Computed values

## K3P7 (space group R3c)
HSE06 hybrid DFT results
volume of the unit cell (hexagonal axes, Z = 6): 1799 Å³
volume per atom: 29.99 Å³

## L10 VRh
HSE06 hybrid DFT results
unit cell volume (Z = 1): 26.36 Å³

## MoNbRuCu (space group P2/m)
MACE-MPA-0 (machine-learned potential) results
unit-cell volume (4 atoms): 59.96 Å³

## Zr3Hf2O10 (space group C2/m, no. 12)
DFT (PBEsol) results
unit cell volume: 321.7 Å³
number of formula units Z: 2

## ZrTiSi (space group P4/nmm, no. 129)
DFT (PBEsol) results
cell volume (6 atoms): 102.9 Å³
volume per atom: 17.15 Å³

## MgAg2GeSe4 (space group I-42m)
r2SCAN meta-GGA results
unit cell volume (Z = 2): 413.5 Å³

## Mg3Cd3Sb4 (space group P-42m, no. 111)
DFT (PBEsol) results
unit-cell volume: 291.2 Å³
number of formula units Z: 1

## Sc3As2Se (space group Immm, no. 71)
DFT (PBEsol) results
cell volume: 237.0 Å³
number of formula units Z: 2

## Ca2ZrO3 (space group P63/mmc, no. 194)
r2SCAN meta-GGA results
cell volume V (12 atoms): 154.7 Å³

## Rb2Se (space group Pnma, no. 62)
r2SCAN meta-GGA results
unit cell volume: 468.4 Å³
number of formula units Z: 4

## Rb2MnSc2Se6 (space group C2/m, no. 12)
r²SCAN+rVV10 results
unit-cell volume: 608.5 Å³
number of formula units Z: 2
volume per atom: 27.66 Å³

## BeInAlSeS3 (space group P1, no. 1)
HSE06 hybrid DFT results
volume of the unit cell (Z = 1): 152.1 Å³

## Sr2NiUO6 (space group P21/c)
HSEsol results
volume of the unit cell: 262.8 Å³
number of formula units Z: 2
volume per atom: 13.14 Å³

## Mo2CoPt (space group Pmmm, no. 47)
r2SCAN meta-GGA results
cell volume V (4 atoms): 56.92 Å³

## ZnAl2SiN4 (space group I-42m, no. 121)
r2SCAN meta-GGA results
volume of the conventional unit cell: 165.6 Å³
number of formula units Z: 2
volume per atom: 10.35 Å³

## GeHfO4 (space group P321, no. 150)
MACE-MPA-0 (machine-learned potential) results
unit cell volume (Z = 2): 271.8 Å³
volume per atom: 22.65 Å³